Calculated properties

When Mo2NiPt3 [No. 187] is calculated with DFT (r2SCAN), the compression modulus is 265 GPa. When Cl6MnZn [No. 162] is calculated with hybrid DFT (HSE06), the theoretical smallest direct gap is 2.19 eV. We ran r2SCAN+D3(BJ) on CdSnO2 [Pmm2] (at 4 GPa) and found that its hole effective mass (harmonic mean over directions) is 0.378 mₑ. We ran DFT (r2SCAN) on CoIrSi2Y [No. 119] and found that its theoretical bandgap energy is 0.00 eV. We ran DFT (r2SCAN) on ordered Mg0.5Cd0.5O [No. 160] and found that its theoretical density is 4.997 g/cm^3, its mean nearest-neighbour distance is 2.022 Å, its cell length a is 3.373 Å, its lattice constant c is 17.07 Å and its ⟨dNN⟩ (O site, 4-fold coordination) is 2.095 Å. We ran DFT (r2SCAN) on O6Ti2W(10-10) [No. 162] (TiO2 termination above WO2) and found that its vacuum work function is 3.12 eV. We ran DFT (PBEsol) on Br4CsHfI2Rb [No. 8] and found that its compression modulus is 10 GPa. When K4O5W [No. 79] is calculated with DFT (PBEsol), the C33 is 41.44 GPa, the C44 is 21.50 GPa, the Hill-averaged Poisson ratio is 0.317, the polycrystalline longitudinal elastic wave velocity vl is 3.325 km s⁻¹, the transverse acoustic velocity vT in polycrystalline form is 1.720 km s⁻¹ and the Debye temperature derived from elastic moduli is 221.0 K.